First-principles data

When HgZn2S3 [P3m1] is calculated with PBEsol, the cell volume is 126.6 Å³, the number of atoms in the cell is 6 and the volume per atom is 21.10 Å³.
We ran r²SCAN on neptunium mononitride (NpN) [P63/mmc] (remark: doubtful) and found that its cell volume is 62.88 Å³ and its number of formula units Z is 2.
When In2PAs [P3m1] is calculated with PET-OMat-S (machine-learned potential), the cell volume is 112.1 Å³ and the number of formula units Z is 1.
We ran PBE on columbium (Nb) and found that its cell volume (2 atoms) is 36.40 Å³.
When Ni4InGa5 [Cm] is calculated with PBEsol, the cell volume is 282.5 Å³, the number of formula units Z is 2 and the volume per atom is 14.12 Å³.
We ran r²SCAN on NbIr3 [Pm-3m] and found that its cell volume (Z = 1) is 59.36 Å³.
When InGa7Se5S3 [P3m1] is calculated with PET-MAD-S 1.6+D3(BJ) (machine-learned potential), the cell volume is 380.4 Å³ and the number of atoms in the cell is 16.
When Ti2MoIr [Fm-3m] is calculated with r²SCAN, the cell volume (16 atoms) is 240.6 Å³.
When Sn2Pb2CGe3 [Pmm2] is calculated with HSE06, the cell volume (Z = 1) is 211.8 Å³ and the volume per atom is 26.48 Å³.
When Ni5Al3 [Cmmm] is calculated with PBEsol, the cell volume is 181.0 Å³ and the number of formula units Z is 2.
We ran PBE on Mg2CuZnS4 [P4mm] and found that its cell volume is 134.6 Å³ and its number of formula units Z is 1.
When Sb4O2S2TeSe [Cm] is calculated with r2SCAN+D3(BJ), the cell volume is 475.0 Å³ and the number of formula units Z is 2.
When MgHg2ZnS4 [P3m1] is calculated with r²SCAN, the cell volume is 188.1 Å³ and the number of atoms in the cell is 8.
When NaCl-type potassium iodide is calculated with BEEF-vdW, the cell volume is 380.0 Å³, the number of atoms in the cell is 8 and the volume per atom is 47.50 Å³.
When Pt4Cu3 [R3] is calculated with PBEsol, the cell volume (hexagonal axes) is 284.9 Å³, the number of formula units Z is 3 and the volume per atom is 13.57 Å³.
We ran MACE-MPA-0 (machine-learned potential) on double perovskite Cs2AgInF6 [Fm-3m] and found that its cell volume is 794.1 Å³, its number of atoms in the cell is 40 and its volume per atom is 19.85 Å³.
When Cd2HgTe3 [Pmn21] is calculated with PBEsol, the cell volume (12 atoms) is 411.3 Å³.
We ran r2SCAN+D3(BJ)-ATM+SOC on Ti6WIr5 [Cmmm] and found that its cell volume is 356.1 Å³ and its number of atoms in the cell is 24.
When Ir5Ni [P4/mmm] is calculated with HSEsol, the cell volume is 78.93 Å³, the number of formula units Z is 1 and the volume per atom is 13.15 Å³.
When Ga2TeSe [P63mc] is calculated with r2SCAN+D3(BJ), the cell volume is 219.5 Å³ and the number of formula units Z is 2.
When CoPdHf3Si4 [Cm] is calculated with PET-OMat-S (machine-learned potential), the cell volume (18 atoms) is 283.6 Å³.
When HfTi2ZrO8 [P422] is calculated with PBEsol+U, the cell volume is 124.6 Å³ and the number of formula units Z is 1.
When LiYSe2 [R-3m] is calculated with r2SCANh, the cell volume (hexagonal axes) is 277.7 Å³, the number of atoms in the cell is 12 and the volume per atom is 23.14 Å³.
We ran PBEsol on zircon-type yttrium vanadate and found that its cell volume (Z = 4) is 315.6 Å³.
When CoNi2Ge4 [R-3m] is calculated with PBEsol, the cell volume (hexagonal axes, 21 atoms) is 296.6 Å³.
We ran r²SCAN on AlNbCSi [R3m] and found that its cell volume (hexagonal axes, Z = 3) is 158.9 Å³.
When PbCl2-type calcium difluoride is calculated with vdW-DF, the cell volume is 158.9 Å³, the number of formula units Z is 4 and the volume per atom is 13.24 Å³.
We ran PBE on C5Si [P3m1] and found that its cell volume is 43.84 Å³ and its number of formula units Z is 1.
We ran MS2 on LiZrIrPb [F-43m] and found that its cell volume is 275.4 Å³ and its number of formula units Z is 4.
When CdTa3B8 [P6/mmm] is calculated with r2SCAN+SOC, the cell volume is 126.3 Å³ and the number of formula units Z is 1.
We ran r2SCAN+U on Cs2CaCrF6 [I4/mmm] and found that its cell volume (20 atoms) is 349.4 Å³.
When Ca3FeCu2O6 [C2/m] is calculated with HSE12s (remark: doubtful), the cell volume is 285.9 Å³ and the number of atoms in the cell is 24.